MnSiF$_{6}$ (R$\bar{3}$); r2SCAN+U (remark: the magnetic order is undecided); net magnetic moment: 0.00 μB/formula unit
MgGd2Ge2 (P4/mbm); PBE (remark: other calculations of this phase find no net moment); net magnetic moment: 14.14 μB/formula unit
ScVNi$_{2}$P$_{2}$ (P2$_{1}$/m); r²SCAN (remark: the magnetic order is undecided); net magnetic moment: 1.99 μB/formula unit
TiV$_{2}$SnS$_{8}$ (P2/m); r2SCAN+rVV10 (remark: another spin order may be lower); net magnetic moment: 2.01 μB/formula unit
IrMoO6 (P21/c); r²SCAN; net magnetic moment: 0.00 μB/formula unit
Sc6In5Ga (Cmmm); r²SCAN; net magnetic moment: 0.00 μB/formula unit
Na$_{2}$Ag$_{2}$MgTe$_{3}$ (P6$_{3}$mc); PBE; net magnetic moment: 0.00 μB/formula unit
Sc5Pt2 (C2/c); PBE; net magnetic moment: 0.00 μB/formula unit